scandium tantalum ruthenium boride (Sc3Ta3Ru10B4) in Amm2 | r2SCAN | average QTAIM atomic volume of Sc: 9.9 Å³ | average QTAIM atomic volume of Ta: 12.9 Å³ | average QTAIM atomic volume of Ru: 17.0 Å³ | average QTAIM atomic volume of B: 7.9 Å³
lanthanum nickel phosphide (LaNi5P3) in Cmcm | r2SCAN | average QTAIM atomic volume of La: 20.0 Å³ | average QTAIM atomic volume of Ni: 11.0 Å³ | average QTAIM atomic volume of P: 15.2 Å³
silver bismuth telluride (Ag8BiTe6) in R-3 | r2SCAN+rVV10 | average QTAIM atomic volume of Ag: 19.6 Å³ | average QTAIM atomic volume of Bi: 25.6 Å³ | average QTAIM atomic volume of Te: 33.6 Å³
V-Fe-Al compound V6FeAl in Pm-3 | r2SCAN | average QTAIM atomic volume of V: 12.3 Å³ | average QTAIM atomic volume of Fe: 16.4 Å³ | average QTAIM atomic volume of Al: 14.2 Å³
Y-Pt-Cu compound YPtCu4 in F-43m | r2SCAN | average QTAIM atomic volume of Y: 13.3 Å³ | average QTAIM atomic volume of Pt: 21.9 Å³ | average QTAIM atomic volume of Cu: 12.6 Å³
potassium manganese bromide (K2Mn3Br8) in C2/m | r2SCAN+U+rVV10 | average QTAIM atomic volume of K: 21.6 Å³ | average QTAIM atomic volume of Mn: 12.4 Å³ | average QTAIM atomic volume of Br: 38.0 Å³
CaMg30CoO32 in P4/mmm | r2SCAN+U | average QTAIM atomic volume of Ca: 9.8 Å³ | average QTAIM atomic volume of Mg: 4.5 Å³ | average QTAIM atomic volume of Co: 8.9 Å³ | average QTAIM atomic volume of O: 14.1 Å³
SrLa(BO3)2 in C2/c | r2SCAN | average QTAIM atomic volume of Sr: 17.4 Å³ | average QTAIM atomic volume of La: 18.4 Å³ | average QTAIM atomic volume of B: 1.6 Å³ | average QTAIM atomic volume of O: 16.5 Å³
lithium tungsten fluoride (Li3WF7) in R3m | r2SCAN+U | average QTAIM atomic volume of Li: 3.3 Å³ | average QTAIM atomic volume of W: 11.3 Å³ | average QTAIM atomic volume of F: 15.0 Å³
BaAlSiH in P3m1 | r2SCAN | average QTAIM atomic volume of Ba: 26.8 Å³ | average QTAIM atomic volume of Al: 9.2 Å³ | average QTAIM atomic volume of Si: 39.0 Å³ | average QTAIM atomic volume of H: 9.8 Å³
Gd-Ni-In compound Gd2Ni2In in Cmmm | r2SCAN | average QTAIM atomic volume of Gd: 18.5 Å³ | average QTAIM atomic volume of Ni: 18.2 Å³ | average QTAIM atomic volume of In: 30.2 Å³
CsCl-type YIr | r2SCAN | average QTAIM atomic volume of Y: 13.6 Å³ | average QTAIM atomic volume of Ir: 26.3 Å³